DFT results

## (001) RhCuGa₂ surface (space group Cmme), a half-occupied layer of Ga termination above Rh
r²SCAN results
direction-averaged surface stress (tensile positive): 1.6 N/m

## CsRbIrCl₄Br₂ (space group I4̄m2), biaxial ε_∥ = +2.4%, (001) plane
AM05 results
spin polarisation near the Fermi level: -62.21 %
maximum spin magnetic moment on a single atom: 0.570 μB

## Ca₃Se₂Te (space group P3̄m1), P = 1 GPa
LDA results
computed E_g: 1.15 eV

## Sr₂ZnN₂(001) deposited on PbSe(100)
r2SCAN+rVV10 results
ideal work of separation: 0.69 J m-2
d_min (film–substrate): 2.40 Å
interface dipole potential step ΔV: -2.00 eV

## BaAsH (space group P2₁/m)
PBEsol+D3 results
lowest optical phonon frequency at Γ (imaginary shown as negative): 47.87 cm^-1

## Na3AmI6 (space group C2)
HSE06 results
computed lowest direct bandgap: 1.87 eV

## MgAl2S4 (space group R-3m), at 300 K
r2SCAN+rVV10 results
50% thermal conductivity accumulation frequency: 90 cm^-1
90% thermal conductivity accumulation frequency: 173 cm^-1

## La2RhCuAs2O2 (space group P-4m2)
r²SCAN results
λ_dip (reflectance): 730 nm
reflectance R(λ_dip): 21 %

## melt-quenched amorphous Zr₃₃.₃₃O₆₆.₆₇, Gd replacing Zr, site-averaged
HSE06 results
remark: this method missed its lab check; a learned potential made the glass
vertical charge transition level above the VBM, charge 0 to -1: 2.61 eV
vertical transition level (0 → -1), depth below the conduction band minimum: 2.61 eV

## C₄H₆FO₆Tb (space group C2/m)
r2SCAN+rVV10 results
in-plane conduction-band effective mass: 1.3 m_0
electron density-of-states effective mass: 1.9 m_0
effective DOS N_c (T = 300 K): 6.7e+19 cm^-3
energy offset of the second conduction band from the first: 0.13 eV
hole effective mass: 9.4 m_0
hole mass m_h along the layers: 9.1 m_0

## K2UTiS6 (space group Cm)
r²SCAN results
mean Bader charge on potassium atoms: 0.85 e
mean Bader charge on uranium atoms: 2.16 e
mean Bader charge on titanium atoms: 1.87 e
mean Bader charge on sulfur atoms: -0.96 e

## AgZn₂PuO₆ (space group P1)
r2SCAN+U results
magnetic moment per atom: 0.00 μB/atom

## ZrTa₂C₃ (space group Immm)
r²SCAN results
plasma frequency: 6.81 eV
rms Fermi velocity ⟨v_F²⟩^(1/2): 8.68 ×10⁵ m/s
resistivity–mean free path product (ρλ): 9.50 ×10⁻¹⁶ Ω m²
lowest plasma frequency ω_p: 6.46 eV
maximum Drude plasma frequency: 7.06 eV
ρλ along the most favorable axis: 8.82 ×10⁻¹⁶ Ω m²

## (101̄1) CeMgPt surface (space group P6̄2m), Mg termination above Ce
r²SCAN results
work function Φ: 2.90 eV

## Ag₂AuGa₈ (space group C2/m)
r²SCAN results
real part of the dielectric constant at a wavelength of 633 nm: -24
imaginary dielectric function ε_2(633 nm): 29

## (010) Cd₂HgSe₂Te surface (space group Imm2), 11.1 Å thick layer
PBEsol results
γ_surf: 0.27 J m-2